| Compound | Symmetry | Functional | Result |
|---|---|---|---|
| U<sub>2</sub>SiO<sub>8</sub>·2H<sub>2</sub>O | Fddd | DFT-r2SCAN | average vibrational frequency of the uranium atoms 146 1/cm; average vibrational frequency of the hydrogen atoms 1629 1/cm; average vibrational frequency of the silicon atoms 575 1/cm; average vibrational frequency of the oxygen atoms 430 1/cm |
| CaLa2PtO6 | P21/c | DFT-r2SCAN | average vibrational frequency of the calcium atoms 272 1/cm; average vibrational frequency of the lanthanum atoms 125 1/cm; average vibrational frequency of the platinum atoms 194 1/cm; average vibrational frequency of the oxygen atoms 394 1/cm |